1. germanium-antimony-tellurium glass (45 at.% Ge, 16 at.% Sb and 39 at.% Te): r²SCAN with HSE06's shift (remark: a learned potential made the glass) n(1550 nm) 4.986
2. germanium-arsenic-tellurium glass (5 at.% Ge, 21 at.% As and 74 at.% Te): r²SCAN with HSE06's shift (remark: a learned potential made the glass) n(1550 nm) 4.745
3. indium-silicon-selenium glass (20 at.% In, 22 at.% Si and 58 at.% Se): r²SCAN with HSE06's shift (remark: a learned potential made the glass) n(1550 nm) 2.570
4. germanium-arsenic-tellurium glass (32 at.% Ge, 24 at.% As and 44 at.% Te): r²SCAN with HSE06's shift (remark: a learned potential made the glass) n(1550 nm) 4.418
5. amorphous As40S60: r²SCAN with HSE06's shift (remark: a learned potential made the glass) n(1550 nm) 2.480
6. germanium-antimony-tellurium-sulfur glass (20 at.% Ge, 12 at.% Sb, 46 at.% Te and 22 at.% S): r²SCAN with HSE06's shift (remark: a learned potential made the glass) n(1550 nm) 3.616
7. indium-silicon-tellurium glass (11 at.% In, 21 at.% Si and 68 at.% Te): r²SCAN with HSE06's shift (remark: a learned potential made the glass) n(1550 nm) 3.219
8. amorphous Ge41Sb27S32: r²SCAN with HSE06's shift (remark: a learned potential made the glass) n(1550 nm) 4.562